## ScAl (#11)
PET-OMat-S (machine-learned potential) results
cell volume (Z = 2): 80.73 Å³
volume per atom: 20.18 Å³

## TiMo2Te4 (P-1)
r²SCAN+rVV10 results
cell volume (14 atoms): 328.6 Å³

## Mg₂STe (#26)
DFT-PBEsol results
cell volume (8 atoms): 219.2 Å³

## GeIr₂O₇ (#113)
r²SCAN+rVV10 results
cell volume (Z = 8): 842.4 Å³

## Mn₅Co₂ (#166)
DFT (r2SCAN) results
cell volume (hexagonal axes): 267.5 Å³
number of atoms in the cell: 21

## InGa₅P₂Sb₄ (#156)
DFT (r2SCAN) results
cell volume (12 atoms): 322.6 Å³

## Ba₄SrSn₅O₁₅ (#123)
DFT (LDA) results
cell volume (25 atoms): 338.3 Å³
volume per atom: 13.53 Å³

## SnSO₄ (#63)
DFT (r2SCAN) results
cell volume (24 atoms): 360.7 Å³
volume per atom: 15.03 Å³

## GeRuO₃ (#36)
DFT (r2SCAN) results
cell volume: 1414 Å³
number of formula units Z: 28
volume per atom: 10.10 Å³

## Hf₄NbN₄ (#87)
DFT-PBEsol results
cell volume (18 atoms): 222.3 Å³

## A15 Mo
DFT-PBEsol results
cell volume (8 atoms): 124.6 Å³

## N (#194)
DFT (LDA) results
cell volume (4 atoms): 71.35 Å³
volume per atom: 17.84 Å³

## WCo₂Al₃ (#123)
DFT-PBEsol results
cell volume: 75.30 Å³
number of atoms in the cell: 6

## YSc₂As₃ (#139)
DFT (r2SCAN) results
cell volume: 264.8 Å³
number of formula units Z: 2

## Ag₂AlGaTe₄ (#82)
DFT-PBE results
cell volume: 504.5 Å³
number of formula units Z: 2

## LiBaInAs₂ (#10)
hybrid DFT (HSE06) results
cell volume: 267.5 Å³
number of atoms in the cell: 10
volume per atom: 26.75 Å³

## HfTe₅ (#63)
vdW-DF3-opt2 results
cell volume (Z = 4): 792.5 Å³

## Li₅W₃O₁₁(OH) (#2)
DFT (r2SCAN) results
cell volume (42 atoms): 541.8 Å³

## Y₂ZrGeSe₆ (#2)
r²SCAN+rVV10 results
cell volume: 976.0 Å³
number of atoms in the cell: 40

## γ′-TaCo₃
DFT-PBEsol results
cell volume (Z = 1): 46.25 Å³

## Li₂CaSiO₄ (#121)
MACE-MPA-0 (machine-learned potential) results
cell volume (Z = 2): 171.6 Å³

## TlCuF₅ (#15)
r²SCAN+U results
cell volume (Z = 4): 404.6 Å³

## Ti6PtAl (Pm-3)
r²SCAN+SOC results
cell volume: 129.5 Å³
number of atoms in the cell: 8
volume per atom: 16.19 Å³

## Mn₂CrO₆ (#136)
r²SCAN+U results
cell volume: 167.4 Å³
number of atoms in the cell: 18

## Ti₃Ru₃Ni₂Al₂ (#38)
r²SCAN+rVV10 results
cell volume: 267.9 Å³
number of atoms in the cell: 20
volume per atom: 13.40 Å³

## Al₄Sb₃P (#215)
DFT (r2SCAN) results
cell volume: 216.1 Å³
number of formula units Z: 1

## rhombohedral perovskite CsGeCl₃
BEEF-vdW results
cell volume (hexagonal axes): 532.0 Å³
number of atoms in the cell: 15
volume per atom: 35.47 Å³

## Li₇Ho₂Ir₄B₆ (#127)
DFT-PBEsol results
cell volume: 455.6 Å³
number of formula units Z: 2
volume per atom: 11.99 Å³

## BaSrCa₂Sb₂O (#44)
DFT (r2SCAN) results
cell volume: 419.5 Å³
number of formula units Z: 2

## GaAl₂BC₃ (#186)
r²SCAN+rVV10 results
cell volume: 160.7 Å³
number of formula units Z: 2
volume per atom: 11.48 Å³

## NaAg₂Al₃F₁₂ (#63)
hybrid DFT (HSE06) results
cell volume: 910.8 Å³
number of formula units Z: 4

## La2CuAuSe4 (Pma2)
r²SCAN+rVV10 results
cell volume (16 atoms): 386.2 Å³
volume per atom: 24.14 Å³